Crystal & Symmetry & System & Theory & Remark & Intragranular κ$_{lat}$ along the a axis (grain size 100 nm) [W m⁻¹ K⁻¹] & b-axis lattice thermal conductivity of a single 100 nm grain [W m⁻¹ K⁻¹] & Phonon thermal conductivity in the c direction inside one 100 nm grain [W m⁻¹ K⁻¹] \\
\hline
AlInO$_{6}$Zn$_{3}$ & R3m & absolute temperature 600 K & r2SCAN & - & 8.8 & 8.8 & 3.4 \\
Ca$_{3}$O$_{6}$Ru & R$\bar{3}$ & absolute temperature 600 K & r2SCAN & metallic, and in good metals electrons carry most of the heat; the lattice part leaves out scattering by electrons, so may be too high & 2.8 & 2.8 & 2.3 \\
Gd$_{4}$Hf$_{3}$O$_{12}$ & P$\bar{1}$ & absolute temperature 300 K & r2SCAN & - & 4.1 & 4.5 & 3.5 \\
F$_{6}$Mg$_{2}$Mn & P$\bar{3}$1m & absolute temperature 300 K & r²SCAN+U & - & 6.6 & 6.6 & 5.1 \\
Ba2HfTiN4 & P4mm & at 600 K & r2SCAN & - & 3.2 & 3.2 & 1.9 \\
CaMg2Ga2N4 & Cm & at 600 K & r2SCAN & - & 2.6 & 5.5 & 3.0 \\
LaCuMgS3 & P21/m & at 300 K & r2SCAN & - & 1.0 & 2.5 & 1.4 \\
β-zinc molybdenum oxide & - & absolute temperature 300 K & r2SCAN & - & 3.1 & 1.6 & 4.6 \\
BiMn$_{2}$O$_{5}$ & Pbam & absolute temperature 300 K & r²SCAN+U & - & 2.8 & 4.0 & 4.0 \\
Ce$_{2}$N$_{2}$Se & P$\bar{3}$m1 & absolute temperature 600 K & r2SCAN & - & 5.0 & 5.0 & 3.1 \\
Na2CuAs & Cmcm & at 300 K & r2SCAN & - & 1.5 & 1.5 & 2.4 \\
manganese dihydrogen pyrophosphate & C2/c, no. 15 & T = 300 K & r²SCAN+U & - & 2.6 & 2.3 & 2.0 \\